According to PBEsol+DMFT at 600 K with a fixed double counting, Mo (Im-3m) has a magnetic ions' share of the states at the poorer edge of the gap by DMFT, taken as 0 if there is no gap or a wide band sets it of 0.00 %.

According to PBEsol+DMFT at 600 K, WTc3O12 (No. 229) has a magnetic ions' share of the states at the poorer edge of the gap by DMFT, taken as 0 if there is no gap or a wide band sets it of 0.00 %.

At the PBEsol+DMFT at 600 K with a fixed double counting level, TiTaS6 (No. 2) (double counting: fixed, bands: pbesol, kelvin: 600) shows a magnetic ions' share of the states at the poorer edge of the gap by DMFT, taken as 0 if there is no gap or a wide band sets it of 0.00 %.

According to r2SCAN+DMFT at 600 K with a fixed double counting, Sc3Rh4TiTe4 (No. 215) (double counting: fixed, bands: r2scan, kelvin: 600) has a magnetic ions' share of the states at the poorer edge of the gap by DMFT, taken as 0 if there is no gap or a wide band sets it of 0.00 %.

According to PBEsol+DMFT at 600 K with a fixed double counting, V4CP2 (No. 189) has a magnetic ions' share of the states at the poorer edge of the gap by DMFT, taken as 0 if there is no gap or a wide band sets it of 0.00 %.

According to PBEsol+DMFT at 600 K with a fixed double counting, MnSn2 (I4/mcm) has a magnetic ions' share of the states at the poorer edge of the gap by DMFT, taken as 0 if there is no gap or a wide band sets it of 0.00 % and a mean lasting moment of the Mn atoms by DMFT of 2.90 μB.

At the r2SCAN+DMFT at 600 K with a fixed double counting level, Ti3Fe3N (No. 227) (double counting: fixed, bands: r2scan, kelvin: 600) shows a magnetic ions' share of the states at the poorer edge of the gap by DMFT, taken as 0 if there is no gap or a wide band sets it of 0.00 %.

At the r2SCAN+DMFT at 600 K with a fixed double counting level, NiPdAu3 (No. 8) (double counting: fixed, bands: r2scan, kelvin: 600) shows a magnetic ions' share of the states at the poorer edge of the gap by DMFT, taken as 0 if there is no gap or a wide band sets it of 0.00 %.

At the PBEsol+DMFT at 600 K level, Ni2Pd3Cu (No. 164) (double counting: following, bands: pbesol, kelvin: 600) shows a magnetic ions' share of the states at the poorer edge of the gap by DMFT, taken as 0 if there is no gap or a wide band sets it of 0.00 %.

At the r2SCAN+DMFT at 600 K with J = 1.1 eV and a fixed double counting level, MnRu3Si8 (No. 12) (j: 1.1, double counting: fixed, kelvin: 600) shows a magnetic ions' share of the states at the poorer edge of the gap by DMFT, taken as 0 if there is no gap or a wide band sets it of 0.00 %.

According to r2SCAN+DMFT at 600 K with a fixed double counting, Fe3NiP2 (No. 189) (double counting: fixed, bands: r2scan, kelvin: 600) has a magnetic ions' share of the states at the poorer edge of the gap by DMFT, taken as 0 if there is no gap or a wide band sets it of 0.00 % and a mean lasting moment of the Fe atoms by DMFT of 0.86 μB.

According to PBEsol+DMFT at 600 K with a fixed double counting, Cr2TiS4 (No. 12) has a magnetic ions' share of the states at the poorer edge of the gap by DMFT, taken as 0 if there is no gap or a wide band sets it of 0.00 %.

According to PBEsol+DMFT at 600 K, BaLaV2O6 (No. 123) (double counting: following, bands: pbesol, kelvin: 600) has a magnetic ions' share of the states at the poorer edge of the gap by DMFT, taken as 0 if there is no gap or a wide band sets it of 0.00 %.

At the r2SCAN+DMFT at 600 K with a fixed double counting level, CoRhBi (No. 194) (double counting: fixed, bands: r2scan, kelvin: 600) shows a magnetic ions' share of the states at the poorer edge of the gap by DMFT, taken as 0 if there is no gap or a wide band sets it of 0.00 %.

At the PBEsol+DMFT at 600 K with U = 6.6 eV, J = 0.88 eV and a fixed double counting level, Ni4Pd (No. 87) (u: 6.6, j: 0.88, double counting: fixed, bands: pbesol, kelvin: 600) shows a magnetic ions' share of the states at the poorer edge of the gap by DMFT, taken as 0 if there is no gap or a wide band sets it of 0.00 %.

According to PBEsol+DMFT at 600 K with a fixed double counting, Mg4Hf3V2N9 (No. 12) (double counting: fixed, bands: pbesol, kelvin: 600) has a magnetic ions' share of the states at the poorer edge of the gap by DMFT, taken as 0 if there is no gap or a wide band sets it of 0.00 %.

According to PBEsol+DMFT at 600 K, MnTh2N3 (No. 71) (double counting: following, bands: pbesol, kelvin: 600) has a magnetic ions' share of the states at the poorer edge of the gap by DMFT, taken as 0 if there is no gap or a wide band sets it of 0.00 %.

At the r2SCAN+DMFT at 600 K with J = 1 eV and a fixed double counting level, FeRu (No. 187) (j: 1.0, double counting: fixed, bands: r2scan, kelvin: 600) shows a magnetic ions' share of the states at the poorer edge of the gap by DMFT, taken as 0 if there is no gap or a wide band sets it of 0.00 %.

At the PBEsol+DMFT at 600 K with U = 10.2 eV level, Li2CuO2 (Immm) (u: 10.2, double counting: following, bands: pbesol, kelvin: 600) shows a magnetic ions' share of the states at the poorer edge of the gap by DMFT, taken as 0 if there is no gap or a wide band sets it of 39 %.

According to PBEsol+DMFT at 600 K with a fixed double counting, NiPd2Au (No. 123) (double counting: fixed, kelvin: 600) has a magnetic ions' share of the states at the poorer edge of the gap by DMFT, taken as 0 if there is no gap or a wide band sets it of 0.00 %.

At the PBEsol+DMFT at 600 K with U = 5 eV level, cubic perovskite SrFeO3 (Pm-3m) (u: 5.0, double counting: following, bands: pbesol, kelvin: 600) shows a magnetic ions' share of the states at the poorer edge of the gap by DMFT, taken as 0 if there is no gap or a wide band sets it of 0.00 %.

According to PBEsol+DMFT at 600 K, nickel metavanadate (No. 2) has a magnetic ions' share of the states at the poorer edge of the gap by DMFT, taken as 0 if there is no gap or a wide band sets it of 5 %.

At the r2SCAN+DMFT at 600 K with a fixed double counting level, MnAl4 (No. 63) (double counting: fixed, bands: r2scan, kelvin: 600) shows a magnetic ions' share of the states at the poorer edge of the gap by DMFT, taken as 0 if there is no gap or a wide band sets it of 0.00 %.

According to PBEsol+DMFT at 600 K with a fixed double counting, full-Heusler Co2MnGa (double counting: fixed, bands: pbesol, kelvin: 600) has a magnetic ions' share of the states at the poorer edge of the gap by DMFT, taken as 0 if there is no gap or a wide band sets it of 0.00 %.

According to r2SCAN+DMFT at 600 K with J = 1.05 eV, CoMnN2 (I-42d) (j: 1.05, double counting: following, bands: r2scan, kelvin: 600) has a magnetic ions' share of the states at the poorer edge of the gap by DMFT, taken as 0 if there is no gap or a wide band sets it of 0.00 %.

According to r2SCAN+DMFT at 600 K with a fixed double counting, Ni3PtSi4 (No. 11) has a magnetic ions' share of the states at the poorer edge of the gap by DMFT, taken as 0 if there is no gap or a wide band sets it of 0.00 %.

At the r2SCAN+DMFT at 600 K with a fixed double counting level, Sc2ZrFe2Ru4Sb3 (No. 139) (double counting: fixed, bands: r2scan, kelvin: 600) shows a magnetic ions' share of the states at the poorer edge of the gap by DMFT, taken as 0 if there is no gap or a wide band sets it of 0.00 %.

At the PBEsol+DMFT at 600 K level, K4BaNb5O15 (No. 12) shows a magnetic ions' share of the states at the poorer edge of the gap by DMFT, taken as 0 if there is no gap or a wide band sets it of 0.00 %.